Simulation summary

compound, symmetry, system, functional, surface energy [J/m²]
Co1 Pu3, Cmcm, "(010)-oriented surface, outermost layer Pu, subsurface 2 Pu", DFT (r2SCAN), 0.83